Computed values

r2SCAN gives Na2Au3Cd14 (R-3m) a volume of the unit cell (hexagonal axes) of 1252 Å³ and a number of formula units Z of 3.

r2SCAN+D3(BJ) predicts that SnWMoSeS5 (Cm) has a volume of the unit cell (Z = 2) of 362.9 Å³.

PBEsol gives Ge2TiSnO6 (Fm-3m) a volume of the unit cell of 483.9 Å³ and a number of formula units Z of 4.

r2SCAN gives Pt2HfIn (P63/mmc) a volume of the unit cell of 150.4 Å³, a number of formula units Z of 2 and a volume per atom of 18.80 Å³.

MACE-MPA-0 (machine-learned potential) gives W6C5 (C2/m) a volume of the unit cell (Z = 2) of 247.0 Å³.

r2SCAN predicts that Au2In3 (P-3m1) has a volume of the unit cell of 116.5 Å³, a number of formula units Z of 1 and a volume per atom of 23.31 Å³.

r2SCAN predicts that Ba2MgIn4Al3 (P-4m2) has a volume of the unit cell (10 atoms) of 271.7 Å³.

r2SCAN-L predicts that RhPt5 (P2/m) has a volume of the unit cell of 92.53 Å³ and a number of atoms in the cell of 6.

rev-vdW-DF2 gives Ti2BrCl3I2 (Pm) a volume of the unit cell (8 atoms) of 230.6 Å³.

vdW-DF2 predicts that Ba2ZrPbO6 (P4/mmm) has a volume of the unit cell (Z = 1) of 168.1 Å³.

rev-vdW-DF2 predicts that TaSn2S2Se4 (C2/m) has a volume of the unit cell of 438.4 Å³ and a number of formula units Z of 2.

PBE predicts that C54 NbSi2 (Fddd) has a volume of the unit cell (Z = 8) of 355.4 Å³.

r2SCAN-L gives AuSiP2 (P-4m2) a volume of the unit cell (4 atoms) of 78.41 Å³.

PBEsol predicts that low cristobalite (SiO2) has a volume of the unit cell (12 atoms) of 179.3 Å³.

mBEEF predicts that CaBiSbO4 (Cm) has a volume of the unit cell of 244.7 Å³ and a number of formula units Z of 2.

r2SCAN predicts that Fe4Co4PtGa (P4/mmm) has a volume of the unit cell (10 atoms) of 120.3 Å³.

TM predicts that Sc4Al3 (P6/mmm) has a volume of the unit cell (Z = 1) of 139.9 Å³.

PBEsol gives Pd8Zn3 (C2/m) a volume of the unit cell of 312.8 Å³ and a number of atoms in the cell of 22.

PBEsol predicts that MgBe2ZnS4 (P-42m) has a volume of the unit cell of 138.4 Å³ and a number of atoms in the cell of 8.

HSE06 gives CsVBr6 (F-43m) a volume of the unit cell (32 atoms) of 1288 Å³.

rev-vdW-DF2 gives tetragonal BiOCl a volume of the unit cell (6 atoms) of 112.8 Å³ and a volume per atom of 18.79 Å³.

PBE predicts that K2ZnTe2 (Ibam) has a volume of the unit cell (Z = 4) of 735.4 Å³ and a volume per atom of 36.77 Å³.

HSE06 predicts that BeCu2GeSeS3 (Cm) has a volume of the unit cell (Z = 2) of 289.1 Å³ and a volume per atom of 18.07 Å³.

PBEsol gives W2MoSi4Ge2 (C2) a volume of the unit cell of 248.7 Å³ and a number of formula units Z of 2.

r2SCAN gives KSnAs (P63mc) a volume of the unit cell (6 atoms) of 190.0 Å³.

rMS-RPBEl gives GdTeCl (P4/nmm) a volume of the unit cell (Z = 2) of 158.6 Å³.

PET-MAD-S 1.6 (machine-learned potential) predicts that Mg2Cd2S2TeSe (P4/mmm) has a volume of the unit cell of 177.1 Å³, a number of formula units Z of 1 and a volume per atom of 22.13 Å³.

PBEsol gives CuInSnO4 (Pmc21) a volume of the unit cell of 166.5 Å³ and a number of atoms in the cell of 14.

LDA predicts that WMoN2 (Pmma) (remark: doubtful: the cells may differ in a second way, such as a distortion that only some of them made, so their differences needn't come from the stated change) has a volume of the unit cell of 78.06 Å³, a number of formula units Z of 2 and a volume per atom of 9.758 Å³.

r2SCAN predicts that ScMgMn2Ni8 (P-4m2) has a volume of the unit cell (12 atoms) of 150.7 Å³.

MACE-MPA-0 (machine-learned potential) predicts that AlTaO4 (Pbcn) has a volume of the unit cell of 248.0 Å³ and a number of formula units Z of 4.

PET-OMat-S (machine-learned potential) predicts that rock-salt SnAs has a volume of the unit cell of 194.8 Å³ and a number of atoms in the cell of 8.